Simulation summary

* Li3NbO4 [C2/m]: MACE-MPA-0+D3(BJ) (machine-learned potential) volume of the conventional unit cell (Z = 2) 149.9 Å³
* KH₃F₄ [R3]: DFT-r2SCAN unit cell volume (hexagonal axes) 368.4 Å³, number of formula units Z 3, volume per atom 15.35 Å³
* Al₃B₃Sb₄As₂ [P3m1]: DFT-HSE06 volume of the unit cell (12 atoms) 259.4 Å³, volume per atom 21.61 Å³
* Pb₄Zn₂Se₅Te [P3̄m1]: r2SCAN+SOC conventional cell volume 316.5 Å³, number of atoms in the cell 12, volume per atom 26.38 Å³
* cubic perovskite TlNiF₃: DFT-r2SCAN conventional cell volume (5 atoms) 67.80 Å³
* Sr3Ir [P6322]: DFT-r2SCAN unit cell volume 325.0 Å³, number of atoms in the cell 8
* MgZn2O3 [Imm2]: DFT-PBE cell volume 147.7 Å³, number of atoms in the cell 12
* NaTl2Sn [P4/mmm]: DFT-r2SCAN volume of the unit cell (4 atoms) 109.0 Å³